Calculated properties

Calculations on Ba5InGe2 (I4/mcm) with r²SCAN yield a magnetic moment per atom of 0.1 Bohr magnetons per atom.